Cs$_3$GeCl$_7$ in P4/mbm by r2SCAN+rVV10 → computed smallest valence-to-conduction band separation at the same k-point 2.59 eV
hexagonal SrNiO3 in P63/mmc by DFT-HSE06 → computed smallest valence-to-conduction band separation at the same k-point 3.20 eV, computed SOC-corrected band gap 3.02 eV
C$_{40}$H$_{16}$Br$_2$N$_8$O$_2$ in C2 by DFT-HSE06 → computed smallest valence-to-conduction band separation at the same k-point 1.60 eV, computed SOC-corrected band gap 1.60 eV
Mo$_2$ScO$_7$F in P2/c by DFT-HSE06 → computed smallest valence-to-conduction band separation at the same k-point 4.30 eV, computed SOC-corrected band gap 3.96 eV
MgGaVO4 in P4122 by DFT-HSE06 → computed smallest valence-to-conduction band separation at the same k-point 3.09 eV
Ti$_3$MgSe$_6$ in P2$_1$/m by DFT-HSE06 → computed smallest valence-to-conduction band separation at the same k-point 0.48 eV
Mg4ZnO5 in I4/m by DFT-HSE06 → computed smallest valence-to-conduction band separation at the same k-point 5.73 eV, mass per unit volume 4.30 g/cm^3, formation energy ΔE$_{cp}$ relative to the most competing phases 23 meV atom⁻¹
GaCuBaF$_6$ in C2 by DFT-HSE06 → computed smallest valence-to-conduction band separation at the same k-point 3.52 eV, computed SOC-corrected band gap 3.36 eV
GaHoRb$_2$I$_6$ in R$\bar{3}$ by DFT-HSE06 (remark: 4f levels left out) → computed smallest valence-to-conduction band separation at the same k-point 3.35 eV, computed SOC-corrected band gap 3.23 eV, computed smallest direct gap including spin–orbit coupling (SOC) 3.23 eV
TlHg$_2$F in Pmmn by DFT-HSE06 → computed smallest valence-to-conduction band separation at the same k-point 1.06 eV, computed SOC-corrected band gap 0.12 eV, computed smallest direct gap including spin–orbit coupling (SOC) 0.96 eV
AgCu$_4$P$_3$O$_{12}$ in C2/c by DFT-HSE06 → computed smallest valence-to-conduction band separation at the same k-point 3.14 eV
AgTbBaS$_3$ in C2/m by DFT-HSE06 (remark: 4f levels left out) → computed smallest valence-to-conduction band separation at the same k-point 1.86 eV
MgK$_2$H$_4$ in I4/mmm by DFT-HSE06 → computed smallest valence-to-conduction band separation at the same k-point 4.92 eV, computed SOC-corrected band gap 4.51 eV
K2Li2CeSe4 in C2/m by DFT-HSE06 → computed smallest valence-to-conduction band separation at the same k-point 2.08 eV, computed SOC-corrected band gap 1.72 eV, computed smallest direct gap including spin–orbit coupling (SOC) 1.92 eV
Ga2BiAs in I-42d by HSE06+D3 → computed smallest valence-to-conduction band separation at the same k-point 0.15 eV, computed SOC-corrected band gap 0.00 eV, mass per unit volume 6.81 g/cm^3, formation energy ΔE$_{cp}$ relative to the most competing phases 43 meV atom⁻¹
C$_{10}$H$_{10}$Cl$_2$N$_2$OS in P$\bar{1}$ by r2SCAN+rVV10 → computed smallest valence-to-conduction band separation at the same k-point 2.86 eV
K$_3$YB$_2$O$_6$ in Pnnm by DFT-HSE06 → computed smallest valence-to-conduction band separation at the same k-point 4.87 eV, computed SOC-corrected band gap 4.87 eV
half-Heusler TiPtGe in F-43m by DFT-r2SCAN → computed smallest valence-to-conduction band separation at the same k-point 1.98 eV, computed SOC-corrected band gap 0.96 eV
W$_2$SiO$_6$ in Pnma by r2SCAN+U → computed smallest valence-to-conduction band separation at the same k-point 1.48 eV
LaSc(BO3)2 in R-3 by DFT-HSE06 → computed smallest valence-to-conduction band separation at the same k-point 6.66 eV, computed SOC-corrected band gap 6.65 eV
C8H6F8N4O8 in P21/c by DFT-HSE06 → computed smallest valence-to-conduction band separation at the same k-point 5.78 eV, computed SOC-corrected band gap 5.74 eV
CaTi(BO3)2 in R-3 by DFT-HSE06 → computed smallest valence-to-conduction band separation at the same k-point 4.97 eV, mass per unit volume 3.26 g/cm^3, formation energy ΔE$_{cp}$ relative to the most competing phases 16 meV atom⁻¹
Sr2GaUO6 in P21/c by r2SCAN+U → computed smallest valence-to-conduction band separation at the same k-point 2.71 eV, computed SOC-corrected band gap 2.49 eV
defect chalcopyrite cadmium gallium sulfide by DFT-PBE → computed smallest valence-to-conduction band separation at the same k-point 2.10 eV; vs experiment: smallest direct gap 3.25 eV (thiogallate, 300 K, forbidden transition, optical)
Na2MnThSe4 in P2/m by DFT-HSE06 → computed smallest valence-to-conduction band separation at the same k-point 1.99 eV, computed SOC-corrected band gap 1.99 eV
Sc$_2$BaTe$_4$ in Pnma by DFT-HSE06 → computed smallest valence-to-conduction band separation at the same k-point 1.10 eV, computed SOC-corrected band gap 0.84 eV
Cu$_2$CsI$_2$Br in P2$_1$/m by r2SCAN+rVV10 → computed smallest valence-to-conduction band separation at the same k-point 2.22 eV, computed SOC-corrected band gap 2.18 eV
Cu2VO3(PO4) in Cm by DFT-HSE06 → computed smallest valence-to-conduction band separation at the same k-point 3.64 eV
Ca$_2$GeSe$_3$ in Immm by DFT-HSE06 → computed smallest valence-to-conduction band separation at the same k-point 1.99 eV, computed SOC-corrected band gap 1.89 eV
Li3LaPu2S6 in C2/m by DFT-HSE06 → computed smallest valence-to-conduction band separation at the same k-point 2.53 eV
In2AlN3 in Cmc21 by DFT-HSE06 → computed smallest valence-to-conduction band separation at the same k-point 2.06 eV, computed SOC-corrected band gap 2.06 eV
V$_2$SnO$_7$ in Pa$\bar{3}$ by DFT-HSE06 → computed smallest valence-to-conduction band separation at the same k-point 4.28 eV